Simulation summary

## Sr2Bi2O5 in P21/m
r2SCAN results
vib. free energy (50 K): 47 meV per atom
vib. free energy (100 K): 43 meV per atom
vib. free energy (200 K): 27 meV per atom
vib. free energy (298 K): 1 meV per atom
vib. free energy (600 K): -116 meV per atom
vib. free energy (1000 K): -329 meV per atom

## CaMg2AsN in P4/mmm
r2SCAN results
electric field gradient V_zz at N: -3.93 ×10²¹ V/m²
quadrupole asymmetry parameter for nitrogen: 0.00
unsigned quadrupole coupling constant (QCC) of N: 1.94 MHz
highest nuclear quadrupole resonance frequency of nitrogen: 1.46 MHz

## TiTaCSi in Pmm2
PBEsol results
heat of formation: -0.32 eV atom⁻¹

## tetragonal Nb4O5(100) on top of cubic LaAlO3(110)
r²SCAN+rVV10 results
remark: this method failed a lab check: work of separation
work per unit area to separate the interface into two free surfaces: 2.14 J/m2

## CuAl2-type Ta2Ni
HSE12 results
mean density of states in a window of roughly ±0.2 eV centred on E_F: 0.644 states/eV per atom

## VPd3 on 4H-SiC(000-1)
r2SCAN results
interfacial energy γ: 0.91 J/m2

## (11-26) HfNi6Si4 surface in R-3m
r2SCAN results
vacuum work function: 4.59 eV

## cubic LaMg(100) on top of zircon-type ZrSiO4(110)
r²SCAN+rVV10 results
smallest cross-interface atomic separation: 2.32 Å
interface dipole potential step ΔV: -1.42 eV

## BeGeSb2 in I-42d, negative charge carriers (e⁻)
HSE06 with spin–orbit coupling results
maximum PF/τ at room temperature: 6.9 ×10¹⁰ W/(m K² s)
maximum PF/τ at 600 K: 28 ×10¹⁰ W/(m K² s)
maximum PF/τ at 900 K: 58 ×10¹⁰ W/(m K² s)

## TiSi in P63/mmc
HISS results
mean density of states in a window of roughly ±0.2 eV centred on E_F: 0.378 states/eV per atom
average electron speed at the Fermi level: 7.226 10⁵ m/s

## Sr2ZrPt4Ga3 in P-4m2
r2SCAN results
electric field gradient V_zz at Sr: 2.51 ×10²¹ V/m²
quadrupole asymmetry parameter for strontium: 0.12
unsigned quadrupole coupling constant (QCC) of Sr: 18.5 MHz
highest nuclear quadrupole resonance frequency of strontium: 3.08 MHz
electric field gradient V_zz at Zr: 5.23 ×10²¹ V/m²
quadrupole asymmetry parameter for zirconium: 0.00

## C43H32B25 glass (mass density 2.374 g cm⁻³)
r²SCAN+rVV10 results
remark: a learned potential made the glass; the glass is under strong stress
harmonic specific heat at 500 K: 1.67 J/g·K
harmonic specific heat at 600 K: 1.91 J/g·K

## Mg5Ag3 in Im-3m, point defect Vac_Mg⁰, Mg-rich
r2SCAN results
defect formation enthalpy ΔH_f: 0.04 eV

## C15H12Br2O in Cc
r²SCAN+rVV10 shifted to the HSE06 gap results
long-wavelength index of refraction: 1.82
electronic contribution to the dielectric constant: 3.30
refractive index at 589 nm: 1.87
birefringence in the long-wavelength limit: 0.176
optical anisotropy Δn (589 nm): 0.205
Abbe number: 19

## Ba2Zn3GaGe4 in P-4m2
r2SCAN results
C_abs/V of a small sphere in water (400–700 nm): 12 μm²/μm³
C_abs/V of a small sphere in water (700–1350 nm): 5.6 μm²/μm³

## CsCoMn2O6 in C2/m, temperature: 300
Boltzmann equation in r²SCAN+U results
remark: without scattering by spins
orientation-averaged phonon thermal conductivity at room temperature from r²SCAN+U Boltzmann transport calculations: 28.27 W m⁻¹ K⁻¹
smallest eigenvalue of the κ_lat tensor (r2SCAN+U, T = 300 K): 1.59 W m⁻¹ K⁻¹
κ_lat anisotropy (most conductive over least conductive direction) at room temperature calculated with r2SCAN+U: 26.9

## MnPo in P4/nmm
r²SCAN+rVV10 results
magnetic moment: 0.00 μB per atom

## Nb2Mo3 in P4/mmm, (110) surface, 9.0 Å film
PBEsol results
computed energy band gap: 0.00 eV

## La2Zn2AsSbO2 in P4mm
GAM results
lowest optical-branch frequency at the BZ center (negative for an imaginary mode): 40.76 cm⁻¹

## NiTi2Te5 in C2/m
r²SCAN+rVV10 results
site magnetic moment (max.): 0.58 μ_B
saturation magnetization: 0.00 T
Fermi-level spin polarization magnitude: 0.00 %
energy by which FM order is favored over the best competing order: -9 meV per magnetic atom

## Rb2Li2SiO4 in P-1, point defect Vac_Rb, site 2i at 0.03 0.15 0.27
DD-RSH-CAM results
remark: further charges may be stable
(0/-1) defect level above the top of the valence band: 2.30 eV
(0/-1) defect level below the bottom of the conduction band: 5.93 eV

## CdSe in R3m
r²SCAN+rVV10 results
m*_DOS (electrons): 0.099 m0
effective DOS N_c (T = 300 K): 7.8e+17 cm⁻³
splitting between the lowest and second-lowest conduction bands: 1.61 eV
hole effective mass m_h*: 1.0 m0
hole DOS mass m_dh: 1.7 m0
valence-band effective DOS at room temperature: 5.7e+19 cm⁻³
experiment: CdSe (P63mc): hole mass 0.6 m_e

## F-43m AlAs(111)A on R3m Sb2TeSe2(0001)
r²SCAN+rVV10 with HSE06 band edges results
valence band offset ΔE_v (positive if lower in the substrate): -0.98 eV

## C18H15Cl6NO5 in P1
r²SCAN+rVV10 results
E_hull: 242 meV per atom
cohesion energy: 4.78 eV atom⁻¹
ρ: 1.76 g/cm^3